Mn3Pd7 in C2/m by revTPSS => maximum local magnetic moment 3.92 μB, Js 0.00 T, spin polarization ratio at the Fermi energy (absolute value) 0.00 %, energetic preference for ferromagnetism over the lowest-lying alternative ordering -87 meV per magnetic atom
CsCl-type HoHg(110) contact to InSe(0001) (P-6m2) by r2SCAN+rVV10 with HSE06 band edges (remark: this method failed a lab check: a barrier's change between two metals on one substrate; 4f levels left out) => electron Schottky barrier 0.80 eV, hole Schottky barrier 0.30 eV
Sc3GaAlN5 in R3m, +3% uniaxial strain along [0001], other dimensions held by r2SCAN => mean nearest-neighbour (NN) spacing 2.025 Å, shortest center-to-vertex distance in the N coordination polyhedron 1.921 Å, maximum first-shell N–neighbour separation r_max 2.169 Å
LaBiO3 in Pnma, at 600 K by r2SCAN => phononic part of the thermal conductivity 1.9 W/(m K), lattice thermal conductivity κl in the absence of isotopic disorder 1.9 W/(m K), lattice thermal conductivity of a polycrystal with 100 nm grains 1.7 W/(m K), lattice contribution to the thermal diffusivity 0.83 mm²/s, CV 2.32 MJ/(m³ K), Cv-weighted anharmonic phonon linewidth as % of frequency 6.2